Computed values

DFT (r2SCAN) run on orthorhombic Y-Co-In compound Y6Co2In (space group Immm, No. 71) finished: cell volume = 930.2 Å³, number of atoms in the cell = 36